Formula & Space group & System & Theory & Remark & Result \\
\hline
KNa2Sb & Fm-3m & -0.8% biaxial strain in the (001) plane & PET-MAD-S 1.6 (machine-learned potential) & - & strain energy per atom 0.503 meV/atom; half-trace of the in-plane stress tensor (compression negative) -0.339 GPa \\
IrCr$_8$ & I4/mmm & under uniaxial strain of +3% in the [001] direction, other dimensions fixed & r²SCAN & doubtful & strain energy per atom 16.36 meV/atom \\
magnesium telluride (MgTe) & R$\bar{3}$m & -2% [11$\bar{2}$0] uniaxial strain & r²SCAN+rVV10 & - & strain energy per atom 1.544 meV/atom; uniaxial stress (+ tensile, − compressive) -0.756 GPa \\
LaBi2O4Br & P4/mmm & +0.8% uniaxial strain along [100] & r²SCAN & - & strain energy per atom 0.434 meV/atom; uniaxial stress (+ tensile, − compressive) 0.937 GPa \\
Cu$_5$W & Amm2 & biaxial ε$_∥$ = -1.5%, (100) plane & PET-OMat-S (machine-learned potential) & - & strain energy per atom 5.982 meV/atom; half-trace of the in-plane stress tensor (compression negative) -5.265 GPa \\
Si4C3Ge & P-43m & -1.5% biaxial strain in the (001) plane & MACE-MPA-0 (machine-learned potential) & - & strain energy per atom 4.017 meV/atom; half-trace of the in-plane stress tensor (compression negative) -3.357 GPa \\
alpha-lead dioxide & - & -1% [100] uniaxial strain & vdW-DF3-opt2 & - & strain energy per atom 0.337 meV/atom; uniaxial stress (+ tensile, − compressive) -0.727 GPa \\
VTi$_2$ZrC$_4$ & C2/m & biaxial ε$_∥$ = -2.4%, (001) plane & r²SCAN & - & strain energy per atom 23.26 meV/atom; half-trace of the in-plane stress tensor (compression negative) -15.02 GPa \\